Computed values

PBE+D3(BJ) run on zincblende AlP (F4̄3m, No. 216) finished: volume of the unit cell (8 atoms) = 162.5 Å³
PET-OMat-S (machine-learned potential) run on Zr₂Sn (I4/mcm, No. 140) finished: volume of the conventional unit cell = 276.5 Å³, number of atoms in the cell = 12, volume per atom = 23.04 Å³